## Nb₂W₃Ta₂ (R3̄m)
PBEsol results
energy of formation: -0.06 eV/atom

## amorphous P₂O₅-doped SiO₂ (7 mol% P₂O₅)
r²SCAN+rVV10 results
remark: a learned potential made the glass; the cells have voids
Cahill-Pohl minimum thermal conductivity at 300 K: 0.99 W/(m K)
Cahill-Pohl minimum thermal conductivity at high temperature: 1.1 W/(m K)
longitudinal speed of sound: 5.55 km/s
transverse speed of sound: 3.38 km/s